Simulation summary

When potassium triniobate (Cmcm, no. 63) is calculated with optB88-vdW, the conventional cell volume (48 atoms) is 729.1 Å³.
When Au₄InSn₂Sb (Pmm2, no. 25) is calculated with PET-OMat-S (machine-learned potential), the volume of the unit cell (8 atoms) is 181.4 Å³.